DFT results

Compound, Symmetry, Theory, Result
Mg2Zn2S3Se, "C2/m, No. 12", PBEsol, density 4.270 g/cm³; mean distance to the nearest neighbour 2.560 Å; lattice constant a 6.327 Å; lattice constant b 3.656 Å; lattice constant c 12.11 Å; β of the conventional cell 100.1 °
Fe11O12, "P-1, No. 2", r²SCAN+U, density 5.63 g/cm³; energy above competing phases 40 meV/atom